CuAuAl₂Te₄ (space group #82), hole transport; HSE06 + spin-orbit coupling; peak thermoelectric power factor per relaxation time at 300 K 5.9 ×10¹⁰ W/(m K² s); peak thermoelectric power factor per relaxation time at 600 K 19 ×10¹⁰ W/(m K² s); peak thermoelectric power factor per relaxation time at 900 K 38 ×10¹⁰ W/(m K² s)
PrAuPb (space group P63/mmc); r2SCAN; volume-specific absorption cross-section σ_abs/V of a small sphere in H₂O (400–700 nm) 16 μm²/μm³; volume-specific absorption cross-section σ_abs/V of a small sphere in H₂O (700–1350 nm) 5.0 μm²/μm³
ScPSe₃ (space group #11); PET-OMAD-S+D3(BJ) (machine-learned potential); bulk modulus K 45 GPa
MgGeN₂ (space group #122); PBEsol; ΘD (elastic) 617.0 K